According to r2SCAN meta-GGA, Os-189 Moessbauer spectrometry of Er2Os3Ga10 (space group P4/mbm, no. 127) has an average Mössbauer isomer shift with respect to the iridium-189 source of 0.69 mm/s.